Task: estimate the RPA+ on r2SCAN's orbitals result for Na migration by the interstitial mechanism in Ga2O3 (β-phase, charge +1) (remark: this method missed its lab check).
Answer: migration barrier along [0 1 0] 0.39 eV

Task: estimate the MACE-MPA-0 (machine-learned potential) result for S2 Se2 Sn1 Zn3 (Cmm2, No. 35).
Answer: lowest optical-branch frequency at the BZ center (negative for an imaginary mode) 32.40 1/cm